First-principles data

monoclinic hafnium(IV) oxide, Ti_Hf-N_i complex by r2SCAN (remark: Ti_Hf–N_i can rearrange into a lower defect; N_i can rearrange into a lower defect) -> binding energy for (Ti_Hf-N_i)^3+ formed from Ti_Hf^0 + N_i^3+ (energy released on pairing) 0.81 eV, binding energy for (Ti_Hf-N_i)^2+ formed from Ti_Hf^0 + N_i^2+ (energy released on pairing) 0.51 eV, binding energy for (Ti_Hf-N_i)^+ formed from Ti_Hf^0 + N_i^+ (energy released on pairing) 0.62 eV, binding energy for (Ti_Hf-N_i)^- formed from Ti_Hf^0 + N_i^- (energy released on pairing) 0.36 eV